orthorhombic MgSiN2 (Pna21), N vacancy, Wyckoff site 4a, (x, y, z) = (0.11, 0.16, 0.42), atomic chemical potentials minimizing the defect formation energy | r²SCAN with HSE06 band edges | ΔEf(q = -3) with the Fermi energy at the VBM 18.98 eV
ThNBr (P4/nmm), O at the N position, growth conditions most conducive to defect formation | r²SCAN+rVV10 with HSE06 band edges (remark: further charges may be stable) | ΔEf(q = +1) with the Fermi energy at the VBM -3.37 eV
MgScGaO4 (Imma), Zn on Ga's site, in the growth that favours it most | r²SCAN with HSE06 band edges (remark: further charges may be stable) | ΔEf(q = +1) with the Fermi energy at the VBM 2.68 eV | ΔEf(q = 0) with the Fermi energy at the VBM 2.00 eV | ΔEf(q = -1) with the Fermi energy at the VBM 2.75 eV
Ga2SiSe (I-42d), Si interstitial, growth conditions most conducive to defect formation | r²SCAN with HSE06 band edges | ΔEf(q = +3) with the Fermi energy at the VBM 2.38 eV | ΔEf(q = +2) with the Fermi energy at the VBM 1.93 eV | ΔEf(q = +1) with the Fermi energy at the VBM 2.44 eV | ΔEf(q = 0) with the Fermi energy at the VBM 3.16 eV | ΔEf(q = -1) with the Fermi energy at the VBM 4.35 eV | ΔEf(q = -2) with the Fermi energy at the VBM 5.62 eV
AgCdInS3 (Cm), interstitial H, growth conditions most conducive to defect formation | r²SCAN+rVV10 with HSE06 band edges | ΔEf(q = +1) with the Fermi energy at the VBM 0.34 eV | ΔEf(q = 0) with the Fermi energy at the VBM 1.57 eV | ΔEf(q = -1) with the Fermi energy at the VBM 3.13 eV
Cd4BeSe5 (I-4), vanadium at the Cd position, growth conditions most conducive to defect formation | r²SCAN+rVV10 with HSE06 band edges | ΔEf(q = +3) with the Fermi energy at the VBM 0.49 eV | ΔEf(q = +2) with the Fermi energy at the VBM -0.03 eV | ΔEf(q = +1) with the Fermi energy at the VBM -0.18 eV | ΔEf(q = 0) with the Fermi energy at the VBM 1.19 eV | ΔEf(q = -1) with the Fermi energy at the VBM 4.14 eV
AuGaS2 (Cc), Fe on Ga's site, in the growth that favours it most | r²SCAN with HSE06 band edges | ΔEf(q = 0) with the Fermi energy at the VBM 0.42 eV | ΔEf(q = -1) with the Fermi energy at the VBM 1.18 eV | ΔEf(q = -2) with the Fermi energy at the VBM 3.52 eV | ΔEf(q = -3) with the Fermi energy at the VBM 6.47 eV
ZnAlAsSe (R3m), N on Se's site, in the growth that favours it most | r²SCAN with HSE06 band edges | ΔEf(q = 0) with the Fermi energy at the VBM 3.34 eV | ΔEf(q = -1) with the Fermi energy at the VBM 3.42 eV
Bi2Pt2O7 (Fd-3m), Bi interstitial, assuming phase equilibrium with the bulk decomposition products | r²SCAN with HSE06 band edges (remark: further charges may be stable) | ΔEf(q = +3) with the Fermi energy at the VBM 3.40 eV | ΔEf(q = +2) with the Fermi energy at the VBM 4.74 eV
ordered BeTe0.75Se0.25 (P-4m2), Te interstitial, growth conditions most conducive to defect formation | r²SCAN with HSE06 band edges (remark: further charges may be stable) | ΔEf(q = +2) with the Fermi energy at the VBM 3.28 eV | ΔEf(q = +1) with the Fermi energy at the VBM 3.11 eV
Sr2ZnS3 (Pnma), Li on Zn's site, in the growth that favours it most | r²SCAN with HSE06 band edges | ΔEf(q = +1) with the Fermi energy at the VBM 0.43 eV | ΔEf(q = 0) with the Fermi energy at the VBM 0.77 eV | ΔEf(q = -1) with the Fermi energy at the VBM 1.32 eV
AgZnGaS3 (Cm), interstitial H, growth conditions most conducive to defect formation | r²SCAN with HSE06 band edges | ΔEf(q = +1) with the Fermi energy at the VBM 0.38 eV | ΔEf(q = -1) with the Fermi energy at the VBM 3.51 eV
RbSmMo2O8 (Pbcn), Pr on Sm's site, in the growth that favours it most | r²SCAN with HSE06 band edges | ΔEf(q = 0) with the Fermi energy at the VBM -0.07 eV
wurtzite BeTe, interstitial Li, growth conditions most conducive to defect formation | r²SCAN with HSE06 band edges | ΔEf(q = +1) with the Fermi energy at the VBM 0.07 eV | ΔEf(q = 0) with the Fermi energy at the VBM 2.92 eV
Cu2In2TeS3 (C2), Sn at the In position, growth conditions most conducive to defect formation | r²SCAN with HSE06 band edges | ΔEf(q = +1) with the Fermi energy at the VBM -0.16 eV | ΔEf(q = 0) with the Fermi energy at the VBM 0.70 eV | ΔEf(q = -1) with the Fermi energy at the VBM 1.69 eV
chalcopyrite BeSnAs2 (I-42d), Al at the Be position, growth conditions most conducive to defect formation | r²SCAN with HSE06 band edges | ΔEf(q = +1) with the Fermi energy at the VBM -0.30 eV | ΔEf(q = 0) with the Fermi energy at the VBM 1.01 eV
ordered AgTe0.5S1.5 (Cc), Ag vacancy, Wyckoff site 4a, (x, y, z) = (0.0, 0.28, 0.46), atomic chemical potentials minimizing the defect formation energy | r²SCAN with HSE06 band edges (remark: further charges may be stable) | ΔEf(q = +1) with the Fermi energy at the VBM 0.75 eV | ΔEf(q = -1) with the Fermi energy at the VBM 1.34 eV
RbDyO2 (R-3m), Dy on Rb's site, in the growth that favours it most | r²SCAN with HSE06 band edges (remark: further charges may be stable) | ΔEf(q = +2) with the Fermi energy at the VBM -4.21 eV | ΔEf(q = +1) with the Fermi energy at the VBM 0.12 eV | ΔEf(q = 0) with the Fermi energy at the VBM 5.18 eV | ΔEf(q = -1) with the Fermi energy at the VBM 10.09 eV
FeAl3 (P42/mnm), Ge at the Al position, 8j position, fractional coordinates 0.34, 0.34, 0.26, at the defect's most favourable allowed chemical potentials | r²SCAN with HSE06 band edges (remark: further charges may be stable) | ΔEf(q = +1) with the Fermi energy at the VBM -0.21 eV | ΔEf(q = 0) with the Fermi energy at the VBM 0.44 eV
BaCuSeF (P4/nmm), F vacancy, growth conditions most conducive to defect formation | r²SCAN with HSE06 band edges | ΔEf(q = +1) with the Fermi energy at the VBM 0.69 eV | ΔEf(q = 0) with the Fermi energy at the VBM 2.36 eV
BaZrO3 (I4/mcm), interstitial H, growth conditions most conducive to defect formation | r²SCAN with HSE06 band edges | ΔEf(q = +1) with the Fermi energy at the VBM -1.42 eV | ΔEf(q = -1) with the Fermi energy at the VBM 6.37 eV
HgInAsSe (R3m), Se vacancy, growth conditions most conducive to defect formation | r²SCAN+rVV10 with HSE06 band edges (remark: further charges may be stable) | ΔEf(q = +2) with the Fermi energy at the VBM 0.59 eV | ΔEf(q = +1) with the Fermi energy at the VBM 0.79 eV | ΔEf(q = 0) with the Fermi energy at the VBM 0.99 eV
K2LiAlP2 (Ibam), Si at the Al position, growth conditions most conducive to defect formation | r²SCAN with HSE06 band edges | ΔEf(q = +1) with the Fermi energy at the VBM -1.00 eV | ΔEf(q = 0) with the Fermi energy at the VBM 1.22 eV | ΔEf(q = -1) with the Fermi energy at the VBM 3.67 eV
KCuZrS3 (Cmcm), Zr vacancy, in the growth that favours it most | r²SCAN with HSE06 band edges | ΔEf(q = 0) with the Fermi energy at the VBM 1.85 eV | ΔEf(q = -4) with the Fermi energy at the VBM 4.61 eV
BiAsO4 (P21/c), F at the O position, Wyck. 4e, frac. coords 0.16 0.5 0.24, defect's lowest-energy growth limit | r²SCAN with HSE06 band edges | ΔEf(q = +1) with the Fermi energy at the VBM -1.81 eV | ΔEf(q = 0) with the Fermi energy at the VBM 1.49 eV | ΔEf(q = -1) with the Fermi energy at the VBM 3.58 eV
CuP2Se (Pbca), P vacancy, Wyckoff position 8c at (0.2, 0.52, 1.0), growth conditions giving the defect its lowest formation energy | r²SCAN+rVV10 with HSE06 band edges (remark: further charges may be stable) | ΔEf(q = -1) with the Fermi energy at the VBM 2.42 eV | ΔEf(q = -2) with the Fermi energy at the VBM 3.61 eV | ΔEf(q = -3) with the Fermi energy at the VBM 5.09 eV
Sr2Al6O11 (Pnnm), Er at the Sr position, Wyckoff site 4g, x = 0.04, y = 0.15, z = 0, growth conditions minimizing the defect's E_form | r²SCAN with HSE06 band edges (remark: further charges may be stable) | ΔEf(q = +1) with the Fermi energy at the VBM -2.63 eV | ΔEf(q = -1) with the Fermi energy at the VBM 8.68 eV
K2Sn(NH2)6 (R-3), H vacancy, Wyckoff site 18f, x = 0.04, y = 0.76, z = 0.3, chemical potentials fixed by the decomposition phases | r²SCAN with HSE06 band edges | ΔEf(q = +1) with the Fermi energy at the VBM 0.09 eV | ΔEf(q = 0) with the Fermi energy at the VBM 1.91 eV | ΔEf(q = -1) with the Fermi energy at the VBM 4.63 eV
chalcopyrite CuGaTe2 (I-42d), Cu on Ga's site, in the growth that favours it most | r²SCAN+rVV10 with HSE06 band edges (remark: further charges may be stable) | ΔEf(q = 0) with the Fermi energy at the VBM 0.72 eV | ΔEf(q = -1) with the Fermi energy at the VBM 0.83 eV | ΔEf(q = -2) with the Fermi energy at the VBM 1.24 eV
Cu3N (Pm-3m), Cr on Cu's site, in equilibrium with the phases into which the crystal would decompose | r²SCAN with HSE06 band edges | ΔEf(q = 0) with the Fermi energy at the VBM 1.98 eV | ΔEf(q = -1) with the Fermi energy at the VBM 3.73 eV
GaN, F at the N position, growth conditions most conducive to defect formation | r²SCAN with HSE06 band edges (remark: further charges may be stable) | ΔEf(q = +2) with the Fermi energy at the VBM -2.04 eV | ΔEf(q = 0) with the Fermi energy at the VBM 3.27 eV
orthorhombic Sr2Si (Pnma), Li on Sr's site, site 4c at 0.15 0.25 0.58, in the growth that favours it most | r²SCAN with HSE06 band edges | ΔEf(q = 0) with the Fermi energy at the VBM 1.05 eV | ΔEf(q = -1) with the Fermi energy at the VBM 1.06 eV